Calculated properties

V<sub>3</sub>MnSe<sub>8</sub> (P-3m1, no. 164) was studied in vdW-DF-cx (remark: another spin order may be lower), where its magnetic moment per formula unit equals 5.79 μB. Within DFT-PBEsol, TaAlCr<sub>2</sub>Se<sub>6</sub> (R3, no. 146) (remark: another spin order may be lower) is found to have a magnetic moment per formula unit of 4.29 μB. triclinic H2IBrO2 (P-1) was studied in r2SCAN+D4, where its total magnetic moment per formula unit equals 0.00 μB. Sn<sub>3</sub>SbAs (R-3m, no. 166) was studied in r2SCAN+rVV10, where its magnetic moment equals 0.00 μB per formula unit. Within DFT (r2SCAN), HfMn (Fd-3m) is found to have a total magnetic moment per formula unit of 0.01 μB. Within DFT (r2SCAN), Zn<sub>3</sub>Fe<sub>4</sub>V<sub>5</sub>O<sub>16</sub> (P-4m2, no. 115) (remark: another spin order may be lower) is found to have a magnetic moment of 28.87 μB/formula unit. Within hybrid DFT (HSE06), Cd<sub>2</sub>BaO<sub>3</sub> (Immm, no. 71) is found to have a magnetic moment of 0.00 μB per formula unit. Within DFT (LDA), Al<sub>2</sub>InFe<sub>3</sub> (P4/mmm, no. 123) (remark: doubtful: it relaxed to a cell whose proportions differ from the given one's by over 8%; another spin order may be lower) is found to have a total magnetic moment of 2.05 μB/formula unit. Within PBEsol+SOC, CrCoRbF<sub>6</sub> (P312, no. 149) (remark: another spin order may be lower) is found to have a magnetic moment of 6.00 μB/formula unit. Within r2SCAN+U, Mo<sub>2</sub>O<sub>5</sub> (Pmmn, no. 59) is found to have a magnetic moment per formula unit of 0.00 μB. Within DFT (r2SCAN), Zr<sub>3</sub>BN<sub>5</sub> (P2<sub>1</sub>/c, no. 14) is found to have a total spin moment of 0.00 μB/formula unit. MnCdMgO<sub>3</sub> (P3m1, no. 156) was studied in PW91 (remark: another spin order may be lower), where its total spin moment equals 4.91 μB/formula unit. Tc<sub>3</sub>Ti<sub>2</sub>Ba (P4/nmm, no. 129) was studied in DFT (r2SCAN), where its total magnetic moment per formula unit equals 0.00 μ_B. Within DFT (r2SCAN), VTbO<sub>3</sub> (Pnma, no. 62) (remark: 4f moments left out; the magnetic order is undecided) is found to have a net magnetic moment of 0.00 μB/formula unit. NaSnBr3 (Cm) was studied in r2SCAN+rVV10, where its magnetic moment per formula unit equals 0.00 μB. Within r2SCAN+rVV10, OsBaAsO<sub>6</sub> (P312, no. 149) (remark: not the ground state) is found to have a magnetic moment of 3.00 μB per formula unit. ScCrB<sub>2</sub>O<sub>6</sub> (R-3, no. 148) was studied in hybrid DFT (HSE06) (remark: the magnetic order is undecided), where its magnetic moment equals 3.0 μB/formula unit. Within DFT-PBE, InAu<sub>2</sub>Ba (Cmcm, no. 63) is found to have a magnetic moment of 0.00 μB/formula unit. Within DFT (r2SCAN), MoTiPb<sub>2</sub>O<sub>7</sub> (Ima2, no. 46) is found to have a net magnetic moment of 0.00 μB/formula unit. LaPd2Pb (Fm-3m) was studied in DFT (r2SCAN), where its total spin moment per formula unit equals 0.00 μB. Ga<sub>2</sub>FeS<sub>4</sub> (P-42m, no. 111) was studied in DFT-PBEsol (remark: not the ground state), where its net magnetic moment equals 4.00 μB per formula unit. Ni<sub>7</sub>GeO<sub>12</sub> (C2, no. 5) was studied in r2SCAN+U, where its net magnetic moment equals 0.00 μB/formula unit. LiHgZn3InS6 (P1) was studied in DFT (r2SCAN), where its magnetic moment per formula unit equals 0.00 μB. Within DFT (r2SCAN), Na<sub>3</sub>BaN<sub>4</sub>O<sub>12</sub> (R32, no. 155) is found to have a net moment per formula unit of 1.0 μB. Within HSE06+D3, InGaO<sub>4</sub>H<sub>2</sub> (P2<sub>1</sub>/m, no. 11) is found to have a net magnetic moment of 0.00 μB/formula unit. Ba<sub>4</sub>Sb<sub>6</sub>O<sub>19</sub> (Pn-3, no. 201) was studied in DFT (r2SCAN), where its magnetic moment equals 0.00 μB/formula unit. Within r2SCAN+rVV10, YSc2Se3Cl3 (P2/c) is found to have a magnetic moment per formula unit of 0.00 μB. AlB<sub>3</sub>C<sub>3</sub> (R-3c, no. 167) was studied in DFT (r2SCAN), where its net moment per formula unit equals 0.00 μB. Within r2SCAN+rVV10, NbSr<sub>2</sub>O<sub>4</sub> (I4/mmm, no. 139) is found to have a net moment per formula unit of 0.00 μB. Within HSEsol, RbNbO3 (P4mm) is found to have a total spin moment of 0.00 μB/formula unit. AgSbTeS (Pnma) was studied in vdW-DF3-opt2, where its total magnetic moment per formula unit equals 0.00 μ_B. TiFeN (P4/nmm) was studied in rMS-RPBEl (remark: other calculations of this phase find no net moment), where its total magnetic moment equals 2.41 μB per formula unit.